First-principles data

r2SCAN+rVV10 run on C12H11IN2S [Cc, No. 9] finished: incompressibility = 12 GPa
vdW-DF-cx run on Ni2Si [Pnma] finished: incompressibility = 210 GPa [experiment: bulk modulus = 147 GPa (Pbnm, third-order Birch-Murnaghan fit to 75 GPa, X-ray diffraction)]
r²SCAN run on ordered W0.5Mo0.5 [Imma, No. 74] finished: incompressibility = 297 GPa
r²SCAN run on lutetium scandium zinc nitride LuSc2ZnN [P4/mmm, No. 123] finished: incompressibility = 109 GPa
r²SCAN run on Sc3Pd2Hg3 [P-62m] finished: incompressibility = 96 GPa
SevenNet-l3i5+D3(BJ) (machine-learned potential) run on ZnScRbBrCl5 [P1, No. 1] finished: incompressibility = 19 GPa
r2SCAN+rVV10 run on strontium aluminum telluride SrAl2Te4 [I422, No. 97] finished: incompressibility = 29 GPa
r2SCAN+rVV10 run on zinc phosphorus triselenide [R-3, No. 148] finished: incompressibility = 32 GPa
r²SCAN run on calcium rhodium oxide CaRh3O4 [Pm-3n, No. 223] finished: incompressibility = 213 GPa
GGA-PBEsol run on MnIr2Ga4 [R-3m] finished: incompressibility = 169 GPa
r²SCAN run on PtBa8Si2O14 [C2/m, No. 12] finished: incompressibility = 82 GPa
r2SCAN+rVV10 run on C8H12Cd2O11 [P-1, No. 2] finished: incompressibility = 36 GPa
r²SCAN run on hafnium cobalt silicide Hf3Co4Si4 [Immm, No. 71] finished: incompressibility = 188 GPa
r2SCAN+U run on magnesium cobalt iron oxide Mg4CoFe10O20 [I4_1/a, No. 88] finished: incompressibility = 176 GPa
r²SCAN run on intermetallic TiTa4W4Sn [R3m, No. 160] finished: incompressibility = 222 GPa
r²SCAN run on Ca3Pt2Ge4 [C2/m] finished: incompressibility = 71 GPa
r²SCAN run on thulium osmium boride TmOsB2 [Pnma, No. 62] finished: incompressibility = 227 GPa
r²SCAN run on SrNiGe [Pnma] finished: incompressibility = 52 GPa
GGA-PBEsol run on intermetallic BaGaBi [P3m1, No. 156] finished: incompressibility = 36 GPa
r²SCAN run on titanium oxide Ti3O [P-31c, No. 163] finished: incompressibility = 166 GPa
r2SCAN+U run on manganese gallium molybdenum oxide MnGa7Mo8O32 [Fmm2, No. 42] finished: incompressibility = 217 GPa
PET-OMAD-S (machine-learned potential) run on SrCa3Zn2 [P4/mmm] finished: incompressibility = 24 GPa
r²SCAN run on MnZn4Se4S [Imm2, No. 44] finished: incompressibility = 65 GPa
r²SCAN run on diplatinum silicide [I4/mmm, No. 139] finished: incompressibility = 228 GPa